1. La2ScTe2S2 (I4/mmm, #139): r2SCAN+D3(BJ)-ATM cell volume 380.1 Å³, number of formula units Z 2, volume per atom 27.15 Å³
2. cesium hexafluoroarsenate (R-3, #148): PBE cell volume (hexagonal axes) 458.0 Å³, number of formula units Z 3
3. Ca6Al2O (C2/m): r2SCAN cell volume (Z = 2) 479.7 Å³
4. Al4SbAs3 (P3m1, #156): PBEsol cell volume 195.5 Å³, number of formula units Z 1, volume per atom 24.44 Å³